Simulation summary

We ran DFT-PBEsol on OsAl2 (I4/mmm) and found that its cell volume is 82.62 Å³ and its number of atoms in the cell is 6.
When rhombohedral Co$_{5}$TeO$_{8}$ (R-3m, rhombohedral) is calculated with r²SCAN+U+rVV10, the cell volume (hexagonal axes) is 467.5 Å³ and the number of formula units Z is 3.
We ran PET-MAD-S 1.6 (machine-learned potential) on trigonal ZnIr$_{2}$Sn$_{2}$ intermetallic (P-3m1, trigonal) and found that its cell volume (Z = 1) is 90.10 Å³ and its volume per atom is 18.02 Å³.
We ran DFT-PBEsol on rhombohedral TiCoAl$_{2}$ intermetallic (R-3m, rhombohedral) and found that its cell volume (hexagonal axes, Z = 3) is 169.3 Å³ and its volume per atom is 14.11 Å³.
When trigonal Sn$_{3}$NbS$_{5}$Se$_{3}$ (P3m1, trigonal) is calculated with r²SCAN+D3(BJ), the cell volume is 273.9 Å³, the number of formula units Z is 1 and the volume per atom is 22.82 Å³.
When In2Ga8Al (P4/mmm) is calculated with DFT-r2SCAN, the cell volume is 223.1 Å³ and the number of atoms in the cell is 11.
When monoclinic ThTiBr$_{4}$Cl$_{4}$ (C2, monoclinic) is calculated with r²SCAN+rVV10, the cell volume is 617.0 Å³ and the number of formula units Z is 2.
When tetragonal IrRh$_{2}$Pt intermetallic (I-4m2, tetragonal) is calculated with r²SCAN+SOC, the cell volume is 113.7 Å³ and the number of formula units Z is 2.
When trigonal SnTiS$_{2}$Se$_{2}$ (P3m1, trigonal) is calculated with PBE+D3(BJ), the cell volume is 127.1 Å³, the number of formula units Z is 1 and the volume per atom is 21.19 Å³.
We ran PBE+U on CdV2N2O10 (Fdd2) and found that its cell volume is 1222 Å³ and its number of atoms in the cell is 120.
We ran DFT-r2SCAN on triclinic indium oxide (In$_{3}$O$_{5}$) (P-1, triclinic) and found that its cell volume (64 atoms) is 855.7 Å³ and its volume per atom is 13.37 Å³.
We ran PET-OMat-S+D3(BJ) (machine-learned potential) on In3GaSe2S2 (R3m) and found that its cell volume (hexagonal axes) is 636.4 Å³ and its number of formula units Z is 3.
We ran r²SCAN+U+rVV10 on TiVBr2Cl2 (P2/c) and found that its cell volume is 290.6 Å³ and its number of atoms in the cell is 12.
When monoclinic ordered K$_{0.5}$Na$_{0.5}$NbO$_{3}$ (Pm, monoclinic) is calculated with DFT-PBEsol, the cell volume is 126.0 Å³, the number of atoms in the cell is 10 and the volume per atom is 12.60 Å³.
When Ni4CuB4 (Immm) is calculated with DFT-PBE, the cell volume (Z = 2) is 155.2 Å³.
We ran revPBE+D3 on perovskite potassium trifluoromagnesate (Pm-3m, cubic) and found that its cell volume is 66.30 Å³, its number of formula units Z is 1 and its volume per atom is 13.26 Å³.